Ga2In3AsSb4 (space group R3m) by PBEsol => conventional cell volume (hexagonal axes, 30 atoms) 926.2 Å³